Simulation summary

Co2Ag2Cu (R3m) by r2SCAN => unit cell volume (hexagonal axes, 15 atoms) 207.4 Å³
V4B2SnGe (P-6m2) by PBEsol => unit cell volume 102.5 Å³, number of formula units Z 1
Na2HgMnCl6 (R3) by PBEsol => unit cell volume (hexagonal axes) 704.5 Å³, number of formula units Z 3
Sr2Al6O11 (Pnnm) by r2SCAN => unit cell volume 899.8 Å³, number of formula units Z 4
In2NSb (Pmc21) by PBEsol+D3(BJ) => unit cell volume 182.4 Å³, number of formula units Z 2
La3AgO6 (P2/m) by r2SCAN => unit cell volume (Z = 1) 154.5 Å³
HfZrSi2O8 (Pm) by MACE-MPA-0 (machine-learned potential) => unit cell volume 131.5 Å³, number of atoms in the cell 12
IrPt4Ag3 (P3m1) by PBEsol => unit cell volume (8 atoms) 123.4 Å³, volume per atom 15.42 Å³
wurtzite AlP (P63mc) by MACE-MPA-0 (machine-learned potential) => unit cell volume 83.18 Å³, number of formula units Z 2
Ru3CuAl8 (Immm) by r2SCAN => unit cell volume (24 atoms) 331.4 Å³
MgYAl (P63/mmc) by r2SCAN => unit cell volume 141.3 Å³, number of formula units Z 2
TiV7 (R-3m) by r2SCAN => unit cell volume (hexagonal axes, 48 atoms) 676.3 Å³, volume per atom 14.09 Å³
Cs3Ag3P2 (R-3m) by r2SCAN => unit cell volume (hexagonal axes) 765.9 Å³, number of atoms in the cell 24, volume per atom 31.91 Å³
YInGa2N4 (I-4) by optB88-vdW => unit cell volume 230.0 Å³, number of formula units Z 2, volume per atom 14.37 Å³
Sr2CuO2I (R-3m) by HSE06 => unit cell volume (hexagonal axes, 18 atoms) 433.5 Å³
VWMoMn (F-43m) by r2SCAN => unit cell volume (Z = 4) 229.8 Å³
LuCo (Cmcm) by PBEsol => unit cell volume 142.4 Å³, number of formula units Z 4
MnP-type PdGe (Pnma) by PBEsol => unit cell volume (Z = 4) 126.6 Å³, volume per atom 15.82 Å³
AgBGeS4 (I-4) by PBEsol+D3(BJ) => unit cell volume 262.9 Å³, number of formula units Z 2
LaCuAgGe2 (I-4m2) by WC => unit cell volume (10 atoms) 191.0 Å³
imiterite Ag2HgS2 by PBEsol => unit cell volume (Z = 2) 196.9 Å³, volume per atom 19.69 Å³
D03 Mn3Ga (Fm-3m) by SevenNet-l3i5 (machine-learned potential) (remark: not the ground state) => unit cell volume 191.9 Å³, number of formula units Z 4
Ba3Al2Ge3 (Cmcm) by r2SCAN+rVV10 => unit cell volume 908.2 Å³, number of atoms in the cell 32, volume per atom 28.38 Å³
BaLi2AlS4 (I222) by vdW-DF-C09 => unit cell volume (16 atoms) 351.7 Å³